hexagonal Zr5Ga3S (space group #193)
functional: r2SCAN meta-GGA
reflectivity for light of wavelength 450 nm: 45 %
reflectivity for light of wavelength 550 nm: 49 %
reflectivity for light of wavelength 633 nm: 51 %
reflectivity for light of wavelength 650 nm: 51 %

monoclinic Sr2PdPt2 (space group #15)
functional: r2SCAN meta-GGA
plasma energy ħω_p: 2.75 eV
Fermi velocity v_F (rms): 4.41 ×10⁵ m/s
interconnect figure of merit ρλ: 31.7 ×10⁻¹⁶ Ω m²
minimum unscreened plasma frequency: 2.26 eV
maximum plasma frequency: 3.45 eV
ρλ product along the best axis: 20.5 ×10⁻¹⁶ Ω m²